DFT results

Compound	Symmetry	Case	Functional	Remark	Result
amorphous Y0.6Al0.4O1.5 on 4H-SiC	-	-	r2SCAN with hybrid band edges	a learned potential made the glass	hole barrier 2.31 eV
HfPd$_3$In$_2$ intermetallic	Cmmm	-	r²SCAN	-	colour CIELAB (L*) 78; colour CIELAB (a*) -4; colour CIELAB (b*) 11; colour CIELAB (C*) 11
strontium indate	Pnma	strontium-on-indium antisite defect, Wyckoff position 4c at (0.07, 0.25, 0.39), growth conditions giving the defect its lowest formation energy	r2SCAN with HSE06 band edges	-	formation energy with Fermi level in mid gap 1.04 eV
LiMg$_4$Pd$_4$GeSb$_3$	Pmm2	-	r2SCAN+rVV10, from the optical spectrum	-	plasma energy of the free electrons 3.28 eV
La3IrSn3Ge2	P-62m	-	r²SCAN	-	field gradient Vzz (Ge) -17.9 ×10²¹ V/m²; field gradient's asymmetry (Ge) 0.00; quadrupole coupling size (Ge) 84.8 MHz; highest NQR line (Ge) 14.1 MHz
ordered In$_{0.75}$Ga$_{0.25}$Se	Pm$\bar{3}$m	-	GGA-PBEsol	doubtful	shear modulus (Hill average) 23.76 GPa; Young's modulus (Hill average) 63.24 GPa; energy of mixing from InSe and GaSe in the Fm-3m structure 10.87 meV/atom; Poisson's ratio (Hill average) 0.331; longitudinal speed of sound in a polycrystal 3.815 km/s; transverse speed of sound in a polycrystal 1.917 km/s
Ti3AlO	Cmcm	-	r2SCAN+DMFT at 600 K with a fixed double counting	-	magnetic ions' share of the states at the poorer edge of the gap by DMFT, taken as 0 if there is no gap or a wide band sets it 0.00 %
Ac$_2$Au$_3$Al$_4$Sn intermetallic	P$\bar{4}$m2	-	r²SCAN	-	states at the Fermi level 0.34 per eV per atom
GdAl$_2$Si$_2$ (gadolinium aluminum silicide)	P$\bar{3}$m1	-	r²SCAN	-	mean interband ε2 from 800 to 2500 nm 16
Li$_8$Zn$_4$GaGe$_2$VS$_{16}$ (112) surface	I$\bar{4}$	-	r2SCAN+rVV10	from the mean of two faces 0.3 eV apart	surface semilocal ionisation energy 6.13 eV; surface semilocal electron affinity 4.54 eV
Zr$_2$Al intermetallic	Amm2	-	GGA-PBEsol	-	density of states within about 0.4 eV of the Fermi level 0.867 states/eV per atom
CoRhCuGe (cobalt rhodium copper germanide)	F$\bar{4}$3m	-	r²SCAN	-	interband ε2 (0.5 eV) 52; interband ε2 (0.75 eV) 52; interband ε2 (1 eV) 51; interband ε2 (1.25 eV) 32; interband ε2 (1.5 eV) 22; interband ε2 (2 eV) 16